DFT results

* AlNbO4 (P2/c), neutral O vacancy (next to 2 Al and 1 Nb), 48-atom cell: LDA calculated largest spacing between adjacent energy levels near the Fermi level 2.180 eV, calculated E_gap (HOMO-LUMO) 0.729 eV
* (110)-oriented BaBiHgNa surface (F-43m), 8.5 Å thin film: r2SCAN+SOC surface electron affinity (EA) 3.0 eV
* TlPu(AsO4)2 (C2/m): r2SCAN+U E_form -1.8 eV per atom
* BeClH (Cmc2_1): r2SCAN+rVV10 b-axis hole effective mass 1.8 m0, effective mass of holes in the c direction 1.9 m0, effective mass of holes in the a direction 2.0 m0
* HNaO8P2Zn2 (P-1): r2SCAN E_hull 0.0 meV/atom, cohesive energy 4.69 eV per atom, ρ_calc 3.20 g cm⁻³
* 2H-CSi (P6_3mc), +1% [11-20] uniaxial strain, lateral dimensions fixed: PBEsol calculated band gap 2.1 eV; vs experimental value: unstrained CSi (2H, P63mc): band gap 3.33 eV (indirect, exciton gap)
* ordered Sc0.25Ga0.75N5O14 (I-4): HSE06+D3 average volume per atom 13 Å^3/atom
* Sr3BAsO3 (P63/mmc): PBEsol directionally averaged long-wavelength refractive index 2.258, optical anisotropy Δn (n_e − n_o) -0.095
* SrTeO3·H2O (P21/c), electrons: HSE06 + SOC Seebeck coefficient at 900 K and a carrier concentration of 1e+18 cm⁻³ -729 μV K⁻¹, Seebeck coefficient at 900 K and a carrier concentration of 1e+19 cm⁻³ -530 μV K⁻¹, Seebeck coefficient at 900 K and a carrier concentration of 1e+20 cm⁻³ -333 μV K⁻¹, Seebeck coefficient at 900 K and a carrier concentration of 1e+21 cm⁻³ -143 μV K⁻¹
* CaAu10Al2 (Fmmm): r2SCAN Ca-3d N(E_F) per eV per Ca atom 0.20, Au-5d N(E_F) per eV per Au atom 0.073, Al-3p N(E_F) per eV per Al atom 0.29
* MnSeTe (F-43m): r2SCAN N(E_F) 0.15 per eV per atom
* YSnF7 (P21/c), interstitial Sn, in the growth that favours it most: r2SCAN with HSE06 band edges (remark: further charges may be stable) formation energy (E_F = E_g/2) -0.19 eV
* LaP2Pd7 (I4/mmm): r2SCAN occupation n_3p per P atom 3.5, mean energy of the filled phosphorus 3p states measured from the Fermi level -5.25 eV
* Mg3RhSn2 (Immm): r2SCAN bulk modulus K 67 GPa
* NiAl2 (Fm-3m): r2SCAN E_form -0.5 eV per atom
* P4/mmm FePt (001) on top of Pm-3m FeCo (110): r2SCAN+rVV10 work of interfacial separation 4.77 J/m2, shortest nearest-neighbor distance across the interface 2.31 Å, work function difference (FePt minus FeCo) -0.496 eV
* NaO6SbSr3 (R-3c): HSE06 calculated band gap 4.8 eV
* CsNaHgTe2 (I-4m2), neutral Te-on-Hg antisite, 45-atom cell, from the pure elements: MS1 (remark: doubtful: it includes the strain energy of another functional's geometry) energy of formation 1.1 eV
* Cs2K2OCl2 (I4/mmm): PBEsol lowest Γ-point phonon frequency excluding acoustic modes (imaginary reported as negative) 34.81 1/cm, mean electronic dielectric constant ε_∞ 2.802, directionally averaged long-wavelength refractive index 1.674
* BaIrSn2 (Cmcm): rev-vdW-DF2 ρ_calc 8.91 g cm⁻³, decomposition energy ΔE_d (compound minus competing phases) -22 meV/atom, total DOS at the Fermi energy 0.49 per eV per atom
* film of TaB2 on InP (110): r2SCAN interfacial energy γ 1.22 J/m2
* CaCu2In2 (C2/m): r2SCAN (remark: metallic, and in good metals electrons carry most of the heat) bulk modulus divided by modulus of rigidity 3.29, speed of longitudinal sound waves 3.72 km s⁻¹, transverse elastic wave velocity v_t 1.73 km s⁻¹, average sound speed v_avg 1.95 km s⁻¹, θ_D 210 K, lower limit of lattice thermal conductivity 0.52 W/(m K)
* Ag4AlLa5 (P4/mmm): PET-OMAD-S (machine-learned potential) E_form -0.4 eV per atom
* cubic perovskite AlLaO3, mobile holes (h⁺): HSE06 + SOC Seebeck coefficient at room temperature and a carrier concentration of 1e+18 cm⁻³ 708 μV K⁻¹, Seebeck coefficient at room temperature and a carrier concentration of 1e+19 cm⁻³ 510 μV K⁻¹, Seebeck coefficient at room temperature and a carrier concentration of 1e+20 cm⁻³ 316 μV K⁻¹, Seebeck coefficient at room temperature and a carrier concentration of 1e+21 cm⁻³ 143 μV K⁻¹
* As2Cu3K3 (R-3m): r2SCAN + SOC (remark: The undoped crystal's own electrons and holes change the coefficient by 10 μV/K or more up to 10¹⁸ per cm³ at 900 K, and the second set's often at heavier doping and lower temperature too. Those values hang on the gap, and on giving electrons and holes the same relaxation time. r2SCAN usually makes a gap too narrow. HSE06 gives these bands a gap of 2.04 eV) relaxation-time-normalized electrical conductivity of the undoped crystal at 900 K 0.0028 ×10¹⁸ per Ω m s
* Bi2Pb3Se4Te2 (R-3m): HSE06+D3 E_form -0.5 eV per atom
* (100)-oriented LaRhSn2 surface (Cmcm), 4.5 Å thin film: r2SCAN N(E) within ~0.2 eV of E_F 0.580 states/eV per atom
* rock-salt SrSe (Fm-3m), (110) surface, ending in SrSe over SrSe, from the bulk band edges: r2SCAN+rVV10 valence band maximum below the vacuum level 4.8 eV
* As4Ba3In2O16 (P2_1/c): r2SCAN electronic band gap at the r2SCAN level without SOC 3.84 eV
* F5Os (P2_1/c): r2SCAN+rVV10 atomisation energy per atom including spin-orbit effects 4.06 eV per atom
* TiV2 (P6_3/mmc): r2SCAN ρλ along the worst axis 20.3 ×10⁻¹⁶ Ω m², spin polarization of the current -39 %
* Bi3La3SeTe2Y3 (Cm): vdW-DF-cx average volume per atom 31 Å^3/atom